Calculated properties

DFT-HSE06 run on Cd4Pb2SSe3Te2 (C2) finished: ΔH_f = -0.55 eV/atom
DFT-r2SCAN run on Ca2PuIr2 (Immm) finished: DOS at the Fermi level = 0.49 per eV per atom